Computed values

1. BaLa₈Co₄ [I4/m, #87]: r²SCAN ε2^inter(0.5 eV) 79, ε2^inter(0.75 eV) 56, ε2^inter(1 eV) 42, ε2^inter(1.25 eV) 30, ε2^inter(1.5 eV) 24, ε2^inter(2 eV) 19
2. BaP₄Te₂ [Pnma, #62], p-type transport: HSE06+SOC S (300 K, doping 1e+18 cm⁻³) 583 μV K⁻¹, S (300 K, doping 1e+19 cm⁻³) 386 μV K⁻¹, S (300 K, doping 1e+20 cm⁻³) 193 μV K⁻¹, S (300 K, doping 1e+21 cm⁻³) 36 μV K⁻¹
3. Nb₅Ir [P2/m, #10]: HSE06 volume per atom 17.0 Å3/atom
4. Ba3Cu2Zn2Sb4 [P-3m1]: HSE06 calculated band gap with SOC 0.00 eV
5. NiPt₅P [P4/mmm, #123]: r²SCAN logarithmic volume derivative of the magnetic moment 0.82, K 237 GPa
6. Li₃TbAs₂ [P3̄m1, #164]: r²SCAN (remark: 4f levels left out) calculated E_gap 0.41 eV
7. Hf₂Au [I4/mmm, #139]: PBEsol+SOC superconducting critical temperature Tc at μ* = 0.10 0.19 K, superconducting critical temperature Tc at μ* = 0.16 0.00 K
8. K₃Yb(BO₃)₂ [Pnnm, #58]: r²SCAN electron m* (∥ c) 14 m_e, me* along b 29 m_e
9. AgGaSeS [I2₁2₁2₁, #24]: r²SCAN maximum phonon wavenumber 365 cm-1, highest zone-center longitudinal optical phonon frequency 365 cm-1, ⟨ωph⟩ 165 cm-1, Debye temperature ΘD based on the mean phonon frequency ⟨ω⟩ 316 K, largest frequency gap in the phonon band structure 34 cm-1, E_ZPE 30.6 meV per atom
10. SrCr2Sb2 [P-3m1]: r²SCAN calculated E_gap 0.00 eV
11. BaCaSn₃ [Cmcm, #63]: r²SCAN Vzz(Ba) -4.99 ×10²¹ V/m², Ba quadrupolar asymmetry parameter ηQ 0.03, size of the Ba NMR quadrupolar coupling CQ 28.5 MHz, highest Ba NQR frequency 14.2 MHz, Vzz(Ca) 0.05 ×10²¹ V/m², Ca quadrupolar asymmetry parameter ηQ 0.99
12. Ni3PtSi4 [Pmm2]: r²SCAN Re εr at 633 nm wavelength 4.5, absorptive part ε2 of the complex permittivity for 633 nm light 24
13. HP2-silicon(IV) sulfide: HSE06 optical dielectric constant 4.32, refractive index n 2.08, birefringence magnitude 0.097, below-gap reflectance 0.123, optical polarizability 8.57 Å³ per formula unit
14. Mg₅In₂Sn [Immm, #71]: r²SCAN closest Mg–In contact distance 3.16 Å, nearest-neighbour spacing d(Mg–Mg) 3.16 Å, closest Mg–Sn contact distance 3.16 Å
15. MgMn3Pd12 [P4/mmm]: r²SCAN magnetic moment 0.00 μB per atom
16. Ti₂CoNiPt₂Zn₂ [P4̄m2, #115]: r²SCAN logarithmic volume derivative of the magnetic moment 0.92, K 187 GPa
17. BaNiCuSi [P6̄m2, #187]: PBEsol (remark: without LO-TO splitting) highest-frequency Γ mode without LO–TO splitting 349 cm-1
18. Gd₅Rh₁₁ [P3m1, #156], neutral missing Rh atom, Rh-rich: r²SCAN formation energy E_f 0.39 eV
19. C₁₈H₈Se₄ [P2₁/c, #14]: r2SCAN+D3(BJ) hole eff. mass (directional harmonic avg.) 1.131 m_e
20. Hf₂MoMn₃ [P6₃/mmc, #194], double counting: fixed, kelvin: 600: PBEsol+DMFT at 600 K with a fixed double counting spectral weight on magnetic ions normalised to the total at the poorer edge of the DMFT energy gap, assigned 0 if there is no gap or a broad band sets it 0.00 %
21. Sn₂TiTe₂Se₄ [C2/m, #12], (001) biaxial strain, ε∥ = -3%, ε⊥ = 0: PBEsol+DMFT largest persistent d-electron local moment in the paramagnet 0.100 Bohr magnetons, maximum short-time (τ = 0) d-shell moment 1.466 Bohr magnetons, QP mass enhancement 1.048
22. BaCu₂CoSe₄ [Ama2, #40]: r²SCAN logarithmic volume derivative of the magnetic moment 0.88, K 46.6 GPa
23. AmTi₂O₆ [C2/m, #12]: r²SCAN electron effective mass 6.40 m_e
24. TiSnO₃ [I4/m, #87], missing O atom, 8h site at (0.05, 0.76, 0): DD-RSH-CAM (remark: further charges may be stable; By its imaginary polar vibration the perfect crystal would distort at 0 K, and these numbers are for the undistorted form) E(0/1+) - E_VBM 2.75 eV
25. UI₂F [R3m, #160]: r2SCAN+rVV10 magnetic moment 0.75 μB per atom
26. La₂Pd₆As₃ [P6̄2m, #189]: r²SCAN CIE 1976 lightness 78, a* (CIELAB colour) -2, color parameter b* 5, C* value in CIELAB color space 5
27. Ba₄HfO₆ [R3̄c, #167], at a temperature of 600 K: r²SCAN size of cubic forces relative to harmonic forces in per cent for classical thermal motion 23, four-phonon scattering as a percentage of all scattering of heat-carrying phonons 16, wave-like tunneling share of κL in percent 36
28. C₂₂H₁₅ClN₂ [P1̄, #2]: r2SCAN+rVV10 energy separation between the two highest valence bands 0.16 eV
29. ZnIn₂Te₂S₂ [C2, #5]: HSE06 calculated E_gap 1.51 eV
30. Eu₄NiTi₃O₁₂ [P1̄, #2]: r2SCAN+U magnetic moment on the nickel atom -1.69 Bohr magnetons
31. Tb₃Dy₂Te₆ [C2/m, #12]: r2SCAN+rVV10 E_form -1.66 eV/atom
32. Y2Ni6B [Fm-3m]: r²SCAN ε2^inter(0.5 eV) 76, ε2^inter(0.75 eV) 54, ε2^inter(1 eV) 38, ε2^inter(1.25 eV) 24, ε2^inter(1.5 eV) 28, ε2^inter(2 eV) 24